formula & symmetry & method & result \\
\hline
Ba3B2S6 & C2/c & DFT-r2SCAN & atomic volume 27 A^3/atom \\
Sr$_{2}$In$_{2}$O$_{5}$(100) on a CuGaSe$_{2}$(101) substrate & - & r2SCAN+rVV10 with HSE06 band edges & barrier height for holes going from Sr$_{2}$In$_{2}$O$_{5}$ to CuGaSe$_{2}$ -0.784 eV; barrier height for electrons going from CuGaSe$_{2}$ to Sr$_{2}$In$_{2}$O$_{5}$ 0.150 eV \\